Computed values

According to MACE-MPA-0 (machine-learned potential), In2Pd3 (No. 164) has a unit cell volume (Z = 1) of 98.39 Å³ and a volume per atom of 19.68 Å³.

At the r2SCAN level, hemimorphite (Zn4Si2O7(OH)2·H2O) shows a unit cell volume of 459.6 Å³ and a number of atoms in the cell of 40.

At the r2SCANh level, AlLiRb2H6 (No. 164) shows a unit cell volume of 145.1 Å³, a number of atoms in the cell of 10 and a volume per atom of 14.51 Å³.

According to PBEsol, antiperovskite Cr3GaN (Pm-3m) has a unit cell volume of 53.89 Å³ and a number of formula units Z of 1.

At the r2SCAN-L level, Hf3ZrCN3 (Pmm2) shows a volume of the conventional unit cell (8 atoms) of 95.46 Å³.

According to r2SCAN, CdNi2AgSc4 (No. 166) has a conventional cell volume (hexagonal axes) of 437.6 Å³ and a number of atoms in the cell of 24.

According to r2SCAN+rVV10, Cd4Ag2PtRh (No. 99) has a unit cell volume (8 atoms) of 138.9 Å³.

According to rVV10, CI3F3Si (No. 12) has a unit-cell volume (32 atoms) of 889.7 Å³.

At the r2SCAN+rVV10 level, In2BaSe4 (No. 70) shows a cell volume of 6996 Å³ and a number of atoms in the cell of 224.

At the r2SCAN level, BiPdSb (No. 198) shows a conventional cell volume of 294.4 Å³, a number of formula units Z of 4 and a volume per atom of 24.53 Å³.

At the r2SCAN level, MoSr2BaSe6 (No. 3) shows a cell volume V (Z = 4) of 1172 Å³.

At the PBE level, TlI (No. 88) shows a unit-cell volume of 1407 Å³, a number of formula units Z of 16 and a volume per atom of 43.97 Å³.

At the PBE+D3 level, AlBNAs (No. 187) shows a unit cell volume (4 atoms) of 63.21 Å³.

At the r2SCAN level, VHfN2 (No. 166) shows a cell volume (hexagonal axes) of 122.0 Å³ and a number of formula units Z of 3.

According to HSE06, BeNa2GeP2 (No. 156) has a unit cell volume of 117.5 Å³, a number of formula units Z of 1 and a volume per atom of 19.58 Å³.

At the r2SCAN level, Sr3B2N4 (No. 221) shows a cell volume V (27 atoms) of 445.2 Å³.

According to LDA, Ga4Al3N7 (R3m) has a unit cell volume (hexagonal axes, 42 atoms) of 452.6 Å³.

At the r2SCAN level, Co2PtW2Si4 (No. 156) shows a conventional cell volume (9 atoms) of 130.8 Å³.

At the WC level, PbCu2O2 (No. 15) shows a cell volume of 290.6 Å³ and a number of formula units Z of 4.

According to r2SCAN, Zn2Cd2MgO5 (No. 119) has a volume of the conventional unit cell (20 atoms) of 270.6 Å³.

According to PBEsol, InBAl8As6Sb4 (No. 6) has a volume of the conventional unit cell (20 atoms) of 495.7 Å³.

At the r2SCAN level, Pd3Ti2Sb (No. 12) shows a conventional cell volume of 392.2 Å³, a number of formula units Z of 4 and a volume per atom of 16.34 Å³.

According to r2SCAN, CdCN2 (R-3m) has a conventional cell volume (hexagonal axes) of 158.5 Å³, a number of atoms in the cell of 12 and a volume per atom of 13.21 Å³.

According to PBEsol, Zn2Hg2CaS5 (No. 160) has a volume of the conventional unit cell (hexagonal axes, 30 atoms) of 706.9 Å³ and a volume per atom of 23.56 Å³.